Q: What does PBEsol give for cubic LaBi$_3$ in Pm-3m, #221?
A: The volume of the unit cell is 120.3 Å³ and the number of formula units Z is 1.